Computed values

compound	space group	theory	result
M'-yttrium tantalate	-	MACE-MPA-0+D3(BJ) (machine-learned potential)	unit cell volume (Z = 2) 149.3 Å³
Ag1 Cl4 F2 Fr1 Sn1	C2, #5	HSE06 hybrid DFT	unit cell volume (18 atoms) 559.7 Å³
CeNiGe	P63/mmc	r2SCAN meta-GGA	unit cell volume (6 atoms) 115.0 Å³
Ba1 Cu2 S2	I4/mmm, #139	CHGNet 0.3.0 (machine-learned potential)	unit cell volume 194.1 Å³; number of atoms in the cell 10